Calculated properties

Nb$_2$CSe$_2$ (R-3m) / r²SCAN+rVV10 / lightness (L*) 67 / color coordinate a* 4 / CIE b* -4 / CIELAB chroma C* 6
a-Si–O (93 at.% Si and 7 at.% O, 2.329 g/cc) / r²SCAN+rVV10 (remark: a learned potential made the glass; this method failed its lab check; its conductivities tend to be low) / Allen-Feldman thermal conductivity at 300 K 0.748 W/m·K / coefficient of thermal diffusivity at 300 K 0.443 mm²/s
RuSc$_2$LiO$_6$ (P2$_1$/c) / hybrid DFT (HSE06) / theoretical minimum direct band gap 2.63 eV
beta-sodium metavanadate, hole transport / r²SCAN + SOC (remark: The holes are so heavy that they may hop rather than move in bands, which the calculation assumes) / S at carrier concentration 1e+18 cm⁻³ and T = 900 K 929 uV/K / S at carrier concentration 1e+19 cm⁻³ and T = 900 K 731 uV/K / S at carrier concentration 1e+20 cm⁻³ and T = 900 K 532 uV/K / S at carrier concentration 1e+21 cm⁻³ and T = 900 K 334 uV/K
FeWTa$_2$ (Fm-3m) / DFT (r2SCAN) / wavelength at the reflectance minimum 740 nm / reflectivity at the dip wavelength 59 %
SrAg2PbCl6 (R-3), +1.5% uniaxial strain along [1-100], other dimensions held / DFT (r2SCAN) / lowest zone-center optical phonon frequency (negative if imaginary) 36.90 cm^-1
Au$_4$Nb (I4/mmm) / DFT (r2SCAN) / E$_f$ -0.1 eV atom⁻¹
Co$_7$Sb$_2$O$_{12}$ (C2) / r²SCAN+U / net spin moment with SOC 3.00 μB per formula unit
Zn$_5$O$_8$H$_8$Br$_6$ (P-1) / r²SCAN+rVV10 / V/N 14 Å3/atom
Ag$_2$Rb$_3$Br$_7$ (I4/mmm) / r²SCAN+rVV10 / imaginary dielectric function ε$_2$ (interband only) at 3 eV 0.12 / imaginary dielectric function ε$_2$ (interband only) at 5 eV 0.72
AgFe$_2$Se$_2$ (I4/mmm) / hybrid DFT (HSE06) / maximum atom-resolved spin moment 3.006 μB
PdNb$_8$Si$_2$Sb$_4$ (I-42m) / DFT (r2SCAN) / lightness (L*) 78 / color coordinate a* 0.00 / CIE b* 4 / CIELAB chroma C* 4
Ga2Te5 (C2/m) / r²SCAN+rVV10 (remark: doubtful: it includes the strain energy of another functional's geometry) / E$_f$ -0.3 eV atom⁻¹
AlSiTe$_3$ (C2/m) / DFT (LDA) / lowest zone-center optical phonon frequency (negative if imaginary) 66.46 cm^-1
Sr3Al2MoO9 (P-3m1) / DFT (r2SCAN) (remark: without LO-TO splitting) / highest optical phonon frequency at Γ 828 cm^-1
NiCo$_4$Sc$_5$ (P4/mmm), +2.4% uniaxial strain along [100] / DFT (PBEsol) / mean density of states in a window of roughly ±0.2 eV centred on E$_F$ 0.529 states/eV per atom / spin polarization around the Fermi energy 23.87 % / maximum atom-resolved spin moment 0.445 μB / strain energy 2.915 meV atom⁻¹ / uniaxial stress (tension positive) 2.954 GPa